| Compound | Space group | Case | Theory | Result |
|---|---|---|---|---|
| CaPdAl6 | P4/mmm | - | SG4 | C33 125.4 GPa; C44 43.64 GPa; νH 0.296; polycrystalline longitudinal elastic wave velocity vl 6.271 km/s; polycrystalline shear wave velocity 3.376 km/s; Debye characteristic temperature from elastic data 420.0 K |
| BaAg2SiTe2S2 | C2 | - | r²SCAN+rVV10 | VB1–VB2 splitting 0.71 eV |
| Mg2ZnSeS2 | Cmc21 | - | DFT-r2SCAN | mass per unit volume 3.13 g/cc; ΔE vs. competing phases 36 meV per atom; crystal binding energy relative to isolated atoms 3.59 eV/atom |
| Hf2(BO4)(PO4) | I-4m2 | temperature: 300, grain: 20 | DFT-r2SCAN | highest principal lattice thermal conductivity (LTC) at 300 K from an r2SCAN phonon BTE calculation 20.95 W m-1 K-1; isotopically pure average lattice thermal conductivity at 300 K (r2SCAN, BTE) 18.48 W m-1 K-1; 4ph scattering rate Γ_4ph normalised by the total rate for heat-carrying modes at 300 K (BTE with r2SCAN force constants) 4.0 %; phonon mean free path at 50% cumulative lattice thermal conductivity at 300 K (BTE, r2SCAN) 95.0 nm; κL along a at 300 K (BTE, r2SCAN) 17.07 W m-1 K-1; κ_lat,b (300 K, BTE, r2SCAN) 17.07 W m-1 K-1 |
| orthorhombic IrGe(001)/tetragonal WO3(001) stack | - | - | r²SCAN+rVV10 | closest atomic contact across the interface 2.03 Å; dipole-induced potential shift at the interface -1.81 eV |
| CaNiTa2N4 | Cmcm | - | DFT-r2SCAN | bare intraband plasma frequency ħω_p 1.54 eV; smallest principal value of unscreened ħω_p 0.97 eV; lowest plasmon excitation energy 14.10 eV; solar absorptance at zero transmittance 61 %; luminous transmittance T_lum for a 10 nm thin film 31 %; hyperbolic window width 0.26 eV |
| ilmenite-type zinc metasilicate | R-3 | free carriers (electrons) | r²SCAN with spin–orbit coupling | absolute Seebeck coefficient S(T = 900 K) at doping level N = 1e+18 cm⁻³ -508 μV/K; absolute Seebeck coefficient S(T = 900 K) at doping level N = 1e+19 cm⁻³ -312 μV/K; absolute Seebeck coefficient S(T = 900 K) at doping level N = 1e+20 cm⁻³ -136 μV/K |
| Nb2Pd3Se8 | Pbam | T/K = 300 | DFT-r2SCAN | lattice component of thermal conductivity (κl) 8.4 W m-1 K-1; lattice thermal conductivity κl in the absence of isotopic disorder 8.7 W m-1 K-1; lattice thermal conductivity at a crystallite size of 100 nm 4.6 W m-1 K-1; thermal diffusivity of the lattice 5.1 mm²/s; volumetric heat capacity at constant volume 1.66 MJ/(m³ K); heat-capacity-weighted anharmonic phonon linewidth as a percentage of frequency 0.69 |
| K4ZnAs2 | R-3m | - | r²SCAN+rVV10 | highest principal lattice thermal conductivity (LTC) at 300 K from an r2SCAN phonon BTE calculation 1.43 W m-1 K-1 |
| ScNiRh2 | P4/mmm | - | DFT-r2SCAN | shear modulus 78.5 GPa; elastic modulus 206 GPa; ν 0.31; mass per unit volume 9.15 g/cc; incompressibility K 182 GPa; universal anisotropy index A^U 1.1 |
| Ba2B4Se13 | P21/c | substitutional Cl on the Se site, crystallographic site 4e, x/a = 0.46, y/b = 0.23, z/c = 0.94 | r²SCAN with HSE06 band edges | full width at half maximum of the emission band at 300 K for electron capture at charge 0 0.50 eV |
| Sc3In | Pm-3m | - | DFT-r2SCAN | reflectance at 450 nm 38 %; reflectance at 550 nm 52 %; reflectance at 633 nm 61 %; reflectance at 650 nm 61 % |